DFT results

## MnAl2Te4 [I-42m], at 600 K
r2SCAN+rVV10 results
a-axis lattice thermal conductivity of a single 100 nm grain: 2.6 W m⁻¹ K⁻¹
lattice contribution to the thermal conductivity along b within one grain of size 100 nm: 2.6 W m⁻¹ K⁻¹
lattice contribution to the thermal conductivity along c within one grain of size 100 nm: 1.2 W m⁻¹ K⁻¹

## Pb3CdSe4 [Amm2], at 4 GPa
DFT-r2SCAN results
remark: doubtful
RI at 589 nm: 4.943
absorption index k at 589 nm: 1.734

## Y2Ag3Si [Fmmm]
DFT-r2SCAN results
imaginary dielectric function ε2 (interband only) at 3 eV: 6.6
imaginary dielectric function ε2 (interband only) at 5 eV: 7.4

## P6/mmm TaB2(0001) on P63mc CdS(10-10)
r2SCAN+rVV10 with HSE06 band edges results
remark: this method failed a lab check: a barrier's change between two metals on one substrate
Schottky barrier Φn: 0.474 eV
Schottky barrier Φp: 1.72 eV